First-principles data

monoclinic HfPd2Zn2 (space group C2/c) was studied in r²SCAN, where its absorption of a small sphere in water (400 to 700 nm) equals 15 μm²/μm³ and its absorption of a small sphere in water (700 to 1350 nm) equals 4.7 μm²/μm³.
CsV2TeO8 (space group P-3) was studied in r²SCAN, where its absorption of a small sphere in water (400 to 700 nm) equals 6.3 μm²/μm³ and its absorption of a small sphere in water (700 to 1350 nm) equals 7.2 μm²/μm³.